First-principles data

In6P2As3Sb (space group P-4m2), substitutional selenium impurity at the antimony site, 1 out of 4; hybrid DFT (HSE06); substitutional energy: -0.2 eV
intermetallic Ni8In2Bi (space group P4/mmm), substitutional platinum impurity at the nickel site (site 2 of 3), 1 out of 32; DFT (PBEsol); substitutional energy: -0.4 eV